Computed values

With AMSET without the carriers' screening of phonons (r2SCAN's bands fitted to HSE06's, with spin-orbit coupling), we obtain for Ba2Bi2O5 in P21/c an n-type carrier mobility at 900 K computed with AMSET of 3 cm2/V·s, an AMSET power factor at 900 K and optimal electron doping of 1.4 μW/(cm K²), an AMSET-predicted Seebeck coefficient α at 900 K for 10¹⁹ cm⁻³ electron doping of -377 μV/K, a peak n-type ZT at 900 K with an assumed lattice thermal conductivity of 0.12, a μe (AMSET, 900 K, second-best axis) of 2 cm2/V·s and a polar optical phonon scattering rate of electrons in the pure crystal at 900 K of 841.4 per ps.